Simulation summary

cubic Li8Po3Te (Pm-3m, #221) / hybrid DFT (HSE06) / volume of the unit cell 290.8 Å³ / number of formula units Z 1 / volume per atom 24.24 Å³
rhombohedral Zn4Mg3O7 (R3m, #160) / SevenNet-l3i5 (machine-learned potential) / unit cell volume (hexagonal axes, 42 atoms) 518.3 Å³